Calculated properties

We ran r2SCAN+rVV10 on the columbite-type magnesium niobate (100)/anosovite-type tantalum(V) nitride (001) interface, lattice match 2 and found that its work of separation per unit area is 1.86 J m⁻², its shortest nearest-neighbor distance across the interface is 2.03 Å and its dipole-induced potential shift at the interface is -1.19 eV.
When RbNaPbSe2 [C2/m] is calculated with r2SCAN+rVV10, the principal EFG component V_zz at the Rb site is -3.23 ×10²¹ V/m², the asymmetry parameter of the electric field gradient at Rb is 0.26, the magnitude of C_Q(Rb) is 10.4 MHz, the highest nuclear quadrupole resonance frequency of rubidium is 5.27 MHz, the principal EFG component V_zz at the Na site is 0.34 ×10²¹ V/m² and the asymmetry parameter of the electric field gradient at Na is 0.86.
We ran DFT (r2SCAN) on MgTiO3 [P-1] (at 300 K) and found that its force from third-order IFCs as % of that from second-order IFCs at classical thermal displacements is 15, its percent 4-phonon contribution to τ⁻¹ of heat-carrying phonons is 7 and its Wigner coherence term as a percentage of total κ_L is 3.
When CdInPSe [R3m] is calculated with r2SCAN with spin–orbit coupling (remark: The undoped crystal's own electrons and holes change the coefficient by 10 μV/K or more up to 10¹⁸ per cm³ at 900 K, and the second set's often at heavier doping and lower temperature too. Those values hang on the gap, and on giving electrons and holes the same relaxation time. r2SCAN usually makes a gap too narrow. HSE06 gives these bands a gap of 1.29 eV), the ratio of electrical conductivity to relaxation time at 600 K without doping is 0.00040 ×10¹⁸ per Ω m s and the ratio of electrical conductivity to relaxation time at 900 K without doping is 0.016 ×10¹⁸ per Ω m s.
We ran r2SCAN+U on KV6O11 [P21] and found that its theoretical derivative of the smallest direct gap with respect to ln V is 0.85 eV, its logarithmic volume derivative of the magnetic moment is 0.15 and its modulus of hydrostatic compression is 177 GPa.
We ran DFT (r2SCAN) on ordered Ba0.375Sr0.125Ca0.5 [Pmn21] and found that its calculated density is 2.60 g/cc.
When BaSe2Te [Cc] is calculated with PET-MAD-S 1.6+D3(BJ) (machine-learned potential) (remark: doubtful: it relaxed to a cell whose proportions differ from the given one's by over 8%), the lowest optical phonon frequency at Γ (imaginary shown as negative) is 24.41 cm^-1.
When AlPoCl [Pnnm] is calculated with r2SCAN+rVV10, the E_above_hull is 5 meV atom⁻¹, the cohesive energy per atom is 3.47 eV atom⁻¹, the calculated density is 4.88 g/cc and the DFT+SOC formation energy is -0.899 eV atom⁻¹.